Calculated properties

Calculations on monoclinic Rb2SnW3O12 in No. 5 with r2SCAN meta-GGA yield a hole mass (at 5° from [10−1]) of 3.9 m_e, a hole mass (at 25° from the normal to the ab plane) of 7.4 m_e and a hole mass (along b) of 8.3 m_e.
Calculations on La16In14HfRuO48 in P-1 with r2SCANh yield a calculated band gap with spin-orbit coupling of 2.06 eV, a density of 7.29 g/cm³ and an energy above competing phases of 15 meV/atom.
With r2SCAN+rVV10, we obtain for monoclinic Cs6HF5 in No. 12 a formation energy of -2.48 eV per atom.
With G0W0@r2SCAN, we obtain for Li3Sc2 in I4/mmm (start: r²SCAN) a lifetime of electrons at 2 eV by G0W0 of 2.02 fs, an inelastic mean free path of electrons at 2 eV by G0W0 of 0.4 nm, a lifetime of holes at 2 eV by G0W0 of 1.3 fs, an inelastic mean free path of holes at 2 eV by G0W0 of 0.8 nm and an inelastic mean free path of electrons at 5 eV by G0W0 of 0.2 nm.
Calculations on trigonal AuSb4Te7 in No. 164 with HSE06+D3 yield a net magnetic moment of 0.00 μB per atom.
With r2SCAN meta-GGA, we obtain for tetragonal Tb2CoGa8 in No. 123 a plasma frequency of 5.06 eV, a rms Fermi velocity of 7.21 ×10⁵ m/s, a resistivity times mean free path of 14.8 ×10⁻¹⁶ Ω m², a lowest plasma frequency of 3.33 eV, a highest plasma frequency of 5.73 eV and a resistivity times mean free path along best axis of 11.8 ×10⁻¹⁶ Ω m².
With HSE06 hybrid DFT, we obtain for Y2Ni8SnGe in Immm a calculated band gap of 0.00 eV.
Calculations on VTe3 in P21/c with r2SCAN+rVV10 yield a bulk modulus of 31 GPa.
With r2SCAN+rVV10, we obtain for a film of Re(0001) on rock salt-type MgO(110) a spacing of 2.26 Å.
With r2SCAN + spin-orbit coupling, we obtain for tetragonal MgHgSi2P4 in No. 82 a undoped Seebeck coefficient (a, 900 K) of -569 μV/K and a undoped Seebeck coefficient (c, 900 K) of -378 μV/K.
Calculations on the O(P)-V(In) associate in zinc blende InP in No. 216 with r2SCAN meta-GGA (remark: O_P–v_In can rearrange into a lower defect) yield a metastable transition level above valence band (+1/0) of -0.13 eV.
With r2SCAN meta-GGA, we obtain for monoclinic Pd4BiAs in No. 15 a volume of 17.6 Å³ per atom.
With r2SCAN meta-GGA, we obtain for double perovskite Ca2AlTaO6 (for T = 300 K) a lattice thermal conductivity (a) of 6.6 W/(m K), a lattice thermal conductivity (b) of 6.2 W/(m K) and a lattice thermal conductivity (c) of 6.4 W/(m K).
Calculations on a (001) slab of orthorhombic SrCaSn in No. 62 (Sr-terminated, with Sn beneath) with r2SCAN meta-GGA yield a surface energy of 0.67 J/m².
Calculations on tetragonal Yb5Au3 in No. 140 with r2SCAN meta-GGA yield a colour CIELAB (L*) of 83, a colour CIELAB (a*) of -1, a colour CIELAB (b*) of 0.00 and a colour CIELAB (C*) of 1.
With r2SCAN+rVV10, we obtain for rhombohedral Pt3GaO8 in No. 166 an electrons per atom (filled shells, O 2p) of 4.8 and a band centre from the Fermi level (filled shells, O 2p) of -3.69 eV.
With r2SCAN meta-GGA, we obtain for Y3Au8Al3 in C2/m an absorption of a small sphere in water (400 to 700 nm) of 23 μm²/μm³ and an absorption of a small sphere in water (700 to 1350 nm) of 4.1 μm²/μm³.
With HSE06 hybrid DFT, we obtain for tetragonal Cs3(AsF6)F in No. 127 a sizes of the largest moments within atomic spheres (As) of 0.21 μB and a sizes of the largest moments within atomic spheres (F) of 0.11 μB.
Calculations on orthorhombic IrGaAl4 in No. 70 with optB86b-vdW yield a density of states within about 0.4 eV of the Fermi level of 0.319 states/eV per atom.
With HSE06 hybrid DFT, we obtain for Ti(Ta) in wolframite InTaO4 a transition level above valence band (+3/+2) of 0.77 eV, a transition level below conduction band (+3/+2) of 4.53 eV, a transition level above valence band (0/-1) of 1.12 eV, a transition level below conduction band (0/-1) of 4.18 eV, a transition level above valence band (-1/-2) of 5.17 eV and a transition level below conduction band (-1/-2) of 0.13 eV.
Calculations on trigonal K3NaCr2Cl9 in No. 164 with r2SCAN+U+rVV10 yield a calculated least direct gap of 0.28 eV.
With r2SCAN+rVV10, we obtain for a self-trapped hole in Ca3AsCl3 in Pm-3m (remark: no self-trapped carrier was found) a trapping energy of 0.00 eV.
Calculations on NaHoGeO4 in Pnma with r2SCAN meta-GGA yield a field gradient Vzz (Na) of 1.28 ×10²¹ V/m², a field gradient's asymmetry (Na) of 0.41, a quadrupole coupling size (Na) of 3.22 MHz, a highest NQR line (Na) of 1.65 MHz, a field gradient Vzz (Ge) of 6.15 ×10²¹ V/m² and a field gradient's asymmetry (Ge) of 0.95.
With r2SCAN meta-GGA, we obtain for tetragonal Zn2SnGeP4 in No. 82 a mean electron effective mass of 0.28 electron masses.
Calculations on Ho on Ag's site in Ag2BeGeSe4 in I-4 (site 2c at 0 0.5 0.25) with r2SCAN with HSE06 band edges (remark: further charges may be stable; 4f levels left out) yield a transition level above valence band (+2/+1) of 1.03 eV, a transition level below conduction band (+2/+1) of 0.66 eV, a transition level above valence band (+1/0) of 1.13 eV and a transition level below conduction band (+1/0) of 0.56 eV.
Calculations on rhombohedral K2TlNi3F12 in No. 166 with r2SCAN+U yield a calculated whole band gap of the insulating spin of 3.15 eV.
Calculations on orthorhombic Rh5Pt6Cu in No. 71 with r2SCAN meta-GGA yield a magnetisation of 0.32 T and a spin polarisation at Fermi level of 4 %.
Calculations on Si on La's site next to a vacancy of O in hexagonal La2O3 in P-3m1 with r2SCAN meta-GGA yield a binding energy (positive if they attract) (Si_La(+1) + v_O(+2) → Si_La–v_O(+3)) of 0.33 eV, a binding energy (positive if they attract) (Si_La(+1) + v_O(+1) → Si_La–v_O(+2)) of 0.29 eV, a binding energy (positive if they attract) (Si_La(+1) + v_O(0) → Si_La–v_O(+1)) of 0.51 eV and a binding energy (positive if they attract) (Si_La(-1) + v_O(0) → Si_La–v_O(-1)) of 0.54 eV.
Calculations on orthorhombic Dy2FeB6 in No. 51 (double counting: fixed, bands: r2scan, kelvin: 600, wavelength: 5000) with r2SCAN+DMFT at 600 K with a fixed double counting, paramagnetic, from the conductivity under 0.5 eV yield a plasma energy of the conductivity under 0.5 eV by DMFT of 2.15 eV.
With vdW-DF3-opt2, we obtain for cubic Hf3N4 an elastic constant C33 of 458 GPa, an elastic constant C44 of 138 GPa and an elastic constant C66 of 138 GPa.
Calculations on cubic BaSrHfSnO6 in No. 216 with an estimate of Ce³⁺'s light (r2SCAN+U ΔSCF and a learned potential's force constants, scaled to measurement) yield an estimated energy of Ce³⁺'s 5d-4f emission of 3.86 eV.
With r2SCAN meta-GGA, we obtain for orthorhombic Y3Ag4Ge2Si2 in No. 71 a mean Bader basin volume (Y) of 16.0 Å³, a mean Bader basin volume (Ag) of 19.6 Å³, a mean Bader basin volume (Ge) of 25.4 Å³ and a mean Bader basin volume (Si) of 19.1 Å³.